compound, space group, case, theory, remark, result
(001)-oriented monoclinic P4 Ti7 surface, #12, "top layer Ti, then Ti and P and, on the other side, top layer Ti, then TiP", r²SCAN, -, surface energy averaged over both terminations 1.93 J m⁻²; average tensile surface stress (τ11 + τ22)/2 2.5 N/m
cubic Ba1 Nb8 O24 Sr7, #221, -, r²SCAN, -, average volume of barium atoms by Bader partitioning 21.2 Å3; average volume of strontium atoms by Bader partitioning 16.6 Å3; average volume of niobium atoms by Bader partitioning 9.8 Å3; average volume of oxygen atoms by Bader partitioning 13.1 Å3
akimotoite (magnesium metasilicate), #148, "lithium atom occupying a magnesium lattice site, in the growth limit that most favours this defect", r²SCAN with HSE06 band edges, further charges may be stable, charge-state +1 formation energy (EF at the VB maximum) 1.64 eV; charge-state 0 formation energy (EF at the VB maximum) 1.42 eV; charge-state -1 formation energy (EF at the VB maximum) 3.09 eV
tetragonal Ce1 Ge2 Ni1 Ru1, #129, -, r²SCAN, -, maximum ρλ over the transport axes 59.6 ×10⁻¹⁶ Ω m²
tetragonal Bi1 In2 Sn2, #139, -, r²SCAN+rVV10, -, Drude plasma frequency 8.08 eV; root mean square (RMS) electron velocity on the Fermi surface 12.5 ×10⁵ m/s; ρ0λ product 9.84 ×10⁻¹⁶ Ω m²; lowest Drude plasma frequency 6.84 eV; maximum plasma frequency 8.63 eV; best-axis ρλ 8.65 ×10⁻¹⁶ Ω m²
CdZnSn2As4, I-4, "neutral Sn-on-As antisite, 40-atom cell, from the pure elements", LDA, doubtful: it includes the strain energy of another functional's geometry, ΔEf 0.81 eV
orthorhombic C2 Ge3 La4 Sn1 Y4, #38, -, MACE-MPA-0 (machine-learned potential), -, bulk modulus K 58 GPa
P213 PtAl(100) on Pnma Mg2SiO4(010), -, -, r²SCAN+rVV10, -, minimum atom–atom distance between film and substrate 1.78 Å; interfacial dipole 1.00 eV